HSE06 gives the Se_As–Te_As pair in GaAs a spin magnetic moment in the +2 charge state of 0 μB.

HSE06 predicts that the La_Hf–P_Si pair in zircon-type HfSiO4 (remark: La_Hf–P_Si(-4) has rearranged away from the named sites; some electrons of La_Hf–P_Si(-4) may be the host's own; La_Hf–P_Si(-4) may not be converged) has a spin magnetic moment in the -4 charge state of 0 μB.

HSE06 gives the Al_Si–Al_Si pair in zircon (ZrSiO4) a spin magnetic moment in the 0 charge state of 0 μB and a spin magnetic moment in the -2 charge state of 0 μB.

HSE06 predicts that the Al_Si–Ni_i pair in Si has a spin magnetic moment in the 0 charge state of 1 μB and a spin magnetic moment in the -1 charge state of 0 μB.

HSE06 predicts that the Mg_B–Mg_B pair in h-BN in P63/mmc, hexagonal (remark: the host may rearrange around Mg_B–Mg_B(+1); Mg_B–Mg_B can rearrange into a lower defect) has a spin magnetic moment in the +1 charge state of 1 μB.

HSE06 predicts that the C_Si–Cl_C pair in 4H-SiC in P63mc, hexagonal (remark: C_Si–Cl_C(-1) can rearrange into a lower defect; C_Si–Cl_C can rearrange into a lower defect) has a spin magnetic moment in the -1 charge state of 0 μB.

HSE06 predicts that N on O's site next to Y on La's site in hexagonal La2O3 in P-3m1 has a spin magnetic moment in the 0 charge state of 1 μB and a spin magnetic moment in the -1 charge state of 0 μB.

HSE06 predicts that the C_Al–Ti_Al pair in sapphire (Al2O3) (remark: C_Al–Ti_Al(-4) has rearranged away from the named sites; the host may rearrange around C_Al–Ti_Al(-4)) has a spin magnetic moment in the -4 charge state of 0 μB.

HSE06 predicts that the Hf_Si–v_N pair in β-Si3N4 in P63/m, hexagonal has a spin magnetic moment in the +3 charge state of 0 μB, a spin magnetic moment in the +1 charge state of 0 μB, a spin magnetic moment in the 0 charge state of 1 μB, a spin magnetic moment in the -1 charge state of 0 μB, a spin magnetic moment in the -2 charge state of 1 μB and a spin magnetic moment in the -3 charge state of 0 μB.

HSE06 gives the B_Si–F_i pair in low quartz (SiO2) (remark: B_Si–F_i(0) can rearrange into a lower defect; B_Si–F_i can rearrange into a lower defect) a spin magnetic moment in the 0 charge state of 0 μB.

HSE06 predicts that Ga on In's site next to W on In's site in bixbyite In2O3 in Ia-3 has a spin magnetic moment in the +3 charge state of 0 μB.

HSE06 predicts that the Al_Ge–N_O pair in rutile GeO2 in P42/mnm, tetragonal (remark: Al_Ge–N_O(+4) may not be converged) has a spin magnetic moment in the +4 charge state of 0 μB.

HSE06 gives the Si_Ga–Zn_Ga pair in CuAu-I ordered GaInAs2 (modeled as an ordered alloy) a spin magnetic moment in the 0 charge state of 0 μB.

HSE06 predicts that C on Si's site next to interstitial H in zinc-blende SiGe in F-43m (an ordered alloy) (remark: C_Si–H_i can rearrange into a lower defect) has a spin magnetic moment in the 0 charge state of 1 μB.

HSE06 predicts that the Sr_La–Sr_La pair in rhombohedral perovskite AlLaO3 (remark: the host may rearrange around Sr_La–Sr_La(+1)) has a spin magnetic moment in the +1 charge state of 1 μB.

HSE06 gives the N_Se–Ta_W pair in 2H-WSe2 a spin magnetic moment in the 0 charge state of 0 μB, a spin magnetic moment in the -1 charge state of 1 μB and a spin magnetic moment in the -2 charge state of 0 μB.

HSE06 gives the Ca_Al–Ge_Al pair in AlN a spin magnetic moment in the +2 charge state of 2 μB, a spin magnetic moment in the +1 charge state of 1 μB, a spin magnetic moment in the 0 charge state of 0 μB and a spin magnetic moment in the -2 charge state of 0 μB.

HSE06 gives the Sn_Hf–W_Hf pair in monoclinic HfO2 (remark: another spin is within 0.1 eV) a spin magnetic moment in the -3 charge state of 3 μB.

HSE06 gives B on Ga's site next to Zn on Ga's site in wurtzite GaN in P63mc a spin magnetic moment in the 0 charge state of 1 μB and a spin magnetic moment in the -1 charge state of 0 μB.

HSE06 gives the P_C–H_i pair in C in Fd-3m, cubic a spin magnetic moment in the +1 charge state of 1 μB and a spin magnetic moment in the 0 charge state of 0 μB.

HSE06 gives the Fe_Ga–S_O pair in beta-Ga2O3 (remark: Fe_Ga–S_O(+4) may not be converged) a spin magnetic moment in the +4 charge state of 5 μB.

HSE06 predicts that H_i in 2H-MoS2 has a spin magnetic moment in the +1 charge state of 0 μB, a spin magnetic moment in the 0 charge state of 1 μB and a spin magnetic moment in the -1 charge state of 0 μB.

HSE06 predicts that Cl on S's site next to Mo on W's site in 2H-WS2 in P63/mmc has a spin magnetic moment in the +1 charge state of 0 μB and a spin magnetic moment in the 0 charge state of 1 μB.

HSE06 predicts that Cl_Te in ZnTe has a spin magnetic moment in the +1 charge state of 0 μB.